{"compound": "Sr4Ta3O10 (strontium tantalum oxide)", "space_group": "I4/mmm", "method": "r2SCAN meta-GGA", "unit-cell volume (34 atoms) [Å³]": 465.8}
{"compound": "InB3O6", "space_group": "Ibam", "method": "r2SCAN meta-GGA", "unit-cell volume (40 atoms) [Å³]": 370.0}
{"compound": "Y4SiTeSe2", "space_group": "P2/m", "method": "r2SCAN+rVV10", "unit-cell volume [Å³]": 203.8, "number of atoms in the cell": 8}
{"compound": "Pt2TiS3Se3", "space_group": "P3m1", "method": "vdW-DF", "unit-cell volume (9 atoms) [Å³]": 203.7}
{"compound": "MnNiSe2", "space_group": "R3m", "method": "rev-vdW-DF2", "unit-cell volume (hexagonal axes, 12 atoms) [Å³]": 235.7, "volume per atom [Å³]": 19.64}
{"compound": "Ru-Ag-Cu compound Ru2AgCu5", "space_group": "P4/mmm", "method": "GGA-PBEsol", "unit-cell volume (Z = 1) [Å³]": 101.3, "volume per atom [Å³]": 12.66}
{"compound": "Al-Co compound Al2Co", "space_group": "P4/mmm", "method": "MACE-MPA-0 (machine-learned potential)", "unit-cell volume (3 atoms) [Å³]": 44.25, "volume per atom [Å³]": 14.75}
{"compound": "Hf2WC3 (hafnium tungsten carbide)", "space_group": "P-3m1", "method": "r2SCAN meta-GGA", "unit-cell volume [Å³]": 69.90, "number of formula units Z": 1}
{"compound": "W4Te7S", "space_group": "Pm", "method": "rVV10", "unit-cell volume [Å³]": 313.0, "number of formula units Z": 1}
{"compound": "Ni-Au-In compound Ni4Au3In3", "space_group": "P2/m", "method": "MACE-MPA-0 (machine-learned potential)", "unit-cell volume [Å³]": 172.5, "number of atoms in the cell": 10}
{"compound": "Ti3Sn7O20 (titanium tin oxide)", "space_group": "Cmmm", "method": "r2SCAN meta-GGA", "unit-cell volume [Å³]": 695.4, "number of atoms in the cell": 60}
{"compound": "Ca2NiAuN", "space_group": "P4/mmm", "method": "r2SCAN meta-GGA", "unit-cell volume [Å³]": 89.40, "number of atoms in the cell": 5}
{"compound": "BeAl2Se4 (beryllium aluminum selenide)", "space_group": "I-4", "method": "r2SCAN+rVV10", "unit-cell volume (Z = 2) [Å³]": 309.3}
{"compound": "CoLi3B3O7", "space_group": "P-1", "method": "PBE+U", "unit-cell volume (28 atoms) [Å³]": 275.0}
{"compound": "Li-Mg-Ga compound LiMgGa", "space_group": "Cmcm", "method": "r2SCAN meta-GGA", "unit-cell volume (12 atoms) [Å³]": 209.2}
{"compound": "CoCu2Al4", "space_group": "C2/m", "method": "r2SCAN+rVV10", "unit-cell volume [Å³]": 183.7, "number of formula units Z": 2}
{"compound": "LiGeCl3", "space_group": "R-3", "method": "r2SCAN meta-GGA", "unit-cell volume (hexagonal axes) [Å³]": 779.4, "number of formula units Z": 6}
{"compound": "Mg2RuGa3", "space_group": "R-3m", "method": "HISS", "unit-cell volume (hexagonal axes, Z = 3) [Å³]": 293.1}
{"compound": "MgGeSSe", "space_group": "R3m", "method": "PET-OMat-S (machine-learned potential)", "unit-cell volume (hexagonal axes, Z = 3) [Å³]": 249.4, "volume per atom [Å³]": 20.78}
{"compound": "zinc-blende CdS", "space_group": "F-43m", "method": "GGA-PBE", "unit-cell volume [Å³]": 207.2, "number of atoms in the cell": 8}
{"compound": "CsCl-type ZnLu", "method": "DFT-LDA", "unit-cell volume [Å³]": 38.55, "number of atoms in the cell": 2}
{"compound": "PbHgZn2S4 (lead mercury zinc sulfide)", "space_group": "R3m", "method": "DFT-LDA", "unit-cell volume (hexagonal axes) [Å³]": 552.9, "number of formula units Z": 3}
{"compound": "CdHg5Te6", "space_group": "P3m1", "method": "Stillinger-Weber (force field)", "unit-cell volume (12 atoms) [Å³]": 404.9}
{"compound": "bismuth telluride", "space_group": "C2/m", "method": "vdW-DF2", "unit-cell volume (Z = 2) [Å³]": 408.6}